Compound & Space group & Theory & Result \\
\hline
trigonal GaGe$_2$SbTe$_5$ & P3m1 & LDA & unit cell volume (9 atoms) 243.3 Å³ \\
monoclinic FeReO$_4$ (iron rhenium oxide) & C2/m & PBE+U & cell volume V (24 atoms) 263.3 Å³; volume per atom 10.97 Å³ \\
monoclinic RbNaCdO$_2$ (rubidium sodium cadmium oxide) & C2/m & HSE06 & volume of the unit cell (Z = 4) 360.6 Å³ \\
monoclinic HgCd$_5$S$_5$Se & Pm & PET-OMAD-S (machine-learned potential) & unit cell volume (Z = 2) 608.9 Å³ \\
trigonal ReW$_2$O$_9$ (rhenium tungsten oxide) & P$\bar{3}$m1 & PBE & volume of the conventional unit cell (Z = 1) 166.9 Å³; volume per atom 13.91 Å³ \\
monoclinic SnSi$_3$O$_8$ & P2/m & PET-OMAD-S (machine-learned potential) & unit cell volume 106.4 Å³; number of formula units Z 1 \\
trigonal Zr$_3$CrAl$_2$C$_2$ (zirconium chromium aluminum carbide) & P3m1 & PBEsol & conventional cell volume 123.7 Å³; number of formula units Z 1; volume per atom 15.47 Å³ \\
V4AlC2P & P-6m2 & optB88-vdW & volume of the unit cell (8 atoms) 92.92 Å³; volume per atom 11.62 Å³ \\
tetragonal Ru-Rh compound RuRh & P4/nmm & r2SCAN & unit cell volume 54.47 Å³; number of atoms in the cell 4; volume per atom 13.62 Å³ \\
orthorhombic Ho-Ni-Al compound Ho$_2$Ni$_2$Al & Immm & r2SCAN & unit cell volume 181.8 Å³; number of atoms in the cell 10; volume per atom 18.18 Å³ \\
orthorhombic Y$_2$Ir$_3$Si$_5$ (yttrium iridium silicide) & Ibam & r2SCAN & volume of the unit cell 660.0 Å³; number of atoms in the cell 40 \\
orthorhombic CuNdLiNaOSeS & Pmmn & r²SCAN+rVV10 & unit cell volume 245.6 Å³; number of formula units Z 2 \\
HT-clinoenstatite magnesium metasilicate & - & HSE06 & unit cell volume 432.8 Å³; number of atoms in the cell 40 \\
LaYCo2 & Amm2 & r2SCAN & volume of the conventional unit cell (Z = 2) 170.8 Å³; volume per atom 21.35 Å³ \\
tetragonal Ca-Ag-Au-In compound Ca$_6$AgAuIn$_4$ & I4/mmm & r2SCAN & unit cell volume 645.2 Å³; number of atoms in the cell 24 \\
rhombohedral MgHg$_2$ZnS$_4$ (magnesium mercury zinc sulfide) & R3m & PET-OMat-S (machine-learned potential) & cell volume V (hexagonal axes) 580.5 Å³; number of formula units Z 3; volume per atom 24.19 Å³ \\
tetragonal UAs$_2$ (uranium diarsenide) & P4/nmm & PBE & unit-cell volume (6 atoms) 127.1 Å³ \\
PbCsCl$_2$Br perovskite & P4/mmm & PBE+D3 & unit cell volume 194.5 Å³; number of formula units Z 1; volume per atom 38.89 Å³ \\
hexagonal ZnRbCO$_3$F & P$\bar{6}$m2 & r2SCAN & conventional cell volume 93.28 Å³; number of atoms in the cell 7 \\
rhombohedral Ba$_2$Pd$_6$GaB (barium palladium gallium boride) & R$\bar{3}$m & r2SCAN & volume of the unit cell (hexagonal axes, Z = 3) 585.3 Å³ \\
hexagonal indium mononitride & - & PET-OMat-S (machine-learned potential) & unit-cell volume 64.35 Å³; number of atoms in the cell 4; volume per atom 16.09 Å³ \\
PtGe2O6 & P42/mnm & r2SCAN & unit cell volume (Z = 2) 177.1 Å³ \\
triclinic Ti$_2$Si$_2$O$_7$ & P$\bar{1}$ & r²SCAN+U & unit cell volume (11 atoms) 122.0 Å³ \\
MgSn4S8 & F-43m & r2SCAN & unit cell volume 1228 Å³; number of atoms in the cell 52; volume per atom 23.61 Å³ \\